First-principles data

r²SCAN gives WPt3 (Pmmn) a density of states at the Fermi level with spin-orbit coupling of 0.65 per eV per atom and an E_coh (SOC) of 6.02 eV atom⁻¹.
r²SCAN+SOC gives holes in C11b MoGe2 (remark: The undoped crystal's own electrons and holes change the coefficient by 10 μV/K or more up to 10²⁰ per cm³ at 300 K, up to 10²¹ at 600 K and up to 10²¹ at 900 K, and the second set's often at heavier doping and lower temperature too. Those values, of which some even have their sign reversed, hang on the overlap, and on giving electrons and holes the same relaxation time. HSE06 gives these bands no gap) a max. power factor/τ (T = 300 K) of 1.6 ×10¹⁰ W/(m K² s), a max. power factor/τ (T = 600 K) of 2.9 ×10¹⁰ W/(m K² s) and a max. power factor/τ (T = 900 K) of 1.4 ×10¹⁰ W/(m K² s).
r²SCAN+rVV10 gives KNi2Te3 (P-3m1) a ΔE_f of -0.4 eV atom⁻¹.
MVS predicts that MgHgSi2P4 (I-4) has a CBM effective mass of 0.43 m_0.
HSE predicts that Li7NbO6 (R3) (remark: without LO-TO splitting) has a highest Γ-point phonon frequency of 753 cm⁻¹.
r²SCAN+rVV10 gives ThBrCl3 (Cmcm) an energy above hull (E_hull) of 116 meV/atom, an energy of cohesion of 4.67 eV atom⁻¹, a crystal density of 4.23 g/cc and an energy of formation including the spin-orbit interaction of -2.318 eV atom⁻¹.
r²SCAN gives Pd4AlGe (Pmc21) an interband imaginary permittivity ε″ at 0.5 eV of 72, an interband imaginary permittivity ε″ at 0.75 eV of 46, an interband imaginary permittivity ε″ at 1 eV of 36, an interband imaginary permittivity ε″ at 1.25 eV of 33, an interband imaginary permittivity ε″ at 1.5 eV of 27 and an interband imaginary permittivity ε″ at 2 eV of 20.
r²SCAN with HSE06's shift gives melt-quenched amorphous ZnO-SiO2-B2O3 (38.2 mol% SiO2 and 15.6 mol% B2O3, balance ZnO) (remark: a learned potential made the glass) a calculated Tauc optical gap of 4.535 eV and a refractive index at 633 nm of 1.623.
r²SCAN with HSE06 band edges predicts that interstitial H in RbNbO3 (P4mm) (in the growth that favours it most) has a formation energy (E_F = E_g/2) of 0.01 eV.
r²SCAN gives HfTi4N4 (101) (C2/m) a specific surface energy of 1.7 J/m2.
r²SCAN gives HfCoRhAl (F-43m) a volume-specific absorption cross-section σ_abs/V of a small sphere in H₂O (400–700 nm) of 11 μm²/μm³ and a volume-specific absorption cross-section σ_abs/V of a small sphere in H₂O (700–1350 nm) of 6.1 μm²/μm³.
r²SCAN gives Sc2N (R-3m) a reflectivity (450 nm) of 29 %, a reflectivity (550 nm) of 30 %, a reflectivity (633 nm) of 39 % and a reflectivity (650 nm) of 42 %.
HSE06+SOC predicts that negative charge carriers (e⁻) in Ag2ZnIn2S5 (Cm) has a thermopower S with 1e+18 carriers/cm³ at 600 K of -362 μV/K, a thermopower S with 1e+19 carriers/cm³ at 600 K of -178 μV/K and a thermopower S with 1e+20 carriers/cm³ at 600 K of -57 μV/K.
r²SCAN+rVV10 gives Cs2ThI4Br2 (C2/m) a b-axis electron effective mass of 3.2 m_0, an electron effective mass at 14° from [10−1] of 6.0 m_0 and an electron effective mass at 24° from [101] of 28 m_0.
r²SCAN+rVV10 predicts that Ba2BiAlS5 (Cmc21) has an a-axis electron effective mass of 0.26 m_0, a b-axis electron effective mass of 3.9 m_0 and an effective mass of electrons along the crystallographic c axis of 4.5 m_0.
r²SCAN predicts that Nb2Ru3Ge2 (10-11) (R3m) (outermost layer half a layer of Ge, subsurface Nb, from the bulk band edges) has a surface electron affinity χ of 3.7 eV.
r²SCAN predicts that melt-quenched amorphous Al2O3-ZnO-P2O5 (42.5 mol% ZnO and 10.2 mol% P2O5, balance Al2O3) (remark: a learned potential made the glass) has a static dielectric constant of 7.621.
GGA-PBEsol predicts that ScY2AlN4 (I-4) has a lowest optical-branch frequency at the BZ center (negative for an imaginary mode) of 174.0 cm⁻¹, a direction-averaged optical dielectric constant of 6.509, an orientationally averaged refractive index in the long-wavelength limit of 2.551 and an extraordinary minus ordinary refractive index of -0.022.
r²SCAN+U predicts that CsK2V3F12 (P-1) has a mean net atomic charge of Cs from Bader analysis of 0.93 e, a mean net atomic charge of K from Bader analysis of 0.93 e, a mean net atomic charge of V from Bader analysis of 2.13 e and a mean net atomic charge of F from Bader analysis of -0.76 e.
r²SCAN predicts that Ag2GaAl (R3m) has a size of the Al NMR quadrupolar coupling C_Q of 3.91 MHz and a highest zero-field quadrupole resonance frequency of the Al nuclei of 1.17 MHz.
r²SCAN predicts that Cu2Cr3TiSe8 (R-3m) has a mean atomic volume of 20 Å^3/atom.
r²SCAN gives Sc2Pd4InSn (R-3m) a mean net atomic charge of Sc from Bader analysis of 1.63 e, a mean net atomic charge of Pd from Bader analysis of -0.95 e, a mean net atomic charge of In from Bader analysis of 0.31 e and a mean net atomic charge of Sn from Bader analysis of 0.20 e.
r²SCAN+rVV10 gives (NH4)4(HTeOF3)(HTeSO5F3)(SO4) (P1) a bulk modulus K of 26 GPa.
r²SCAN+rVV10 shifted to the HSE06 gap predicts that KSnVSe4 (Pm) has a calculated absorption threshold measured from the band-gap energy of 0.18 eV, a direct-transition absorption onset at α = 10 × 10⁴ cm⁻¹ of 1.67 eV, a direct absorption coefficient at 589 nm of 4.1 per μm and a theoretical maximum power conversion efficiency of a 0.5 μm thick solar cell from direct absorption of 27.3 %.
r²SCAN+rVV10 gives Sc2Se3 (R-3m) (at 300 K) a κ_lat of 5.4 W/mK, an isotopically pure lattice thermal conductivity of 5.6 W/mK, a κ_lat (grain size 100 nm) of 3.8 W/mK, a lattice heat diffusivity of 3.4 mm²/s, a volumetric specific heat at constant volume of 1.61 MJ/(m³ K) and a heat-capacity-weighted phonon–phonon linewidth in per cent of frequency of 1.4.
r²SCAN with HSE06's shift predicts that melt-quenched amorphous Ge37S38Te25 (remark: a learned potential made the glass) has a refractive index at 1550 nm of 3.076.
r²SCAN predicts that melt-quenched amorphous In0.66Al0.34O1.5 (remark: a learned potential made the glass) has a static dielectric constant of 14.2.
r²SCAN+rVV10 predicts that PtOF2 (P21/c) has a ΔE_f of -1.2 eV atom⁻¹.
r²SCAN gives Mn5Fe (C2/m) a crystal density of 6.82 g/cc, a decomposition energy ΔE_d (compound minus competing phases) of 24 meV/atom, an energy of cohesion of 3.44 eV atom⁻¹ and a DOS at E_F of 0.64 per eV per atom.
r²SCAN gives Cu2MnSnTe2S2 (C2) a mean net atomic charge of Cu from Bader analysis of 0.40 e, a mean net atomic charge of Mn from Bader analysis of 1.08 e, a mean net atomic charge of Sn from Bader analysis of 1.10 e, a mean net atomic charge of Te from Bader analysis of -0.54 e and a mean net atomic charge of S from Bader analysis of -0.95 e.
r²SCAN predicts that NbVNiRh (Pmmm) has a net magnetic moment μ of 0.0 Bohr magnetons per atom.
r²SCAN+rVV10 predicts that Mg3HfBe2B26 (P1) has a net magnetic moment μ of 0.0 Bohr magnetons per atom.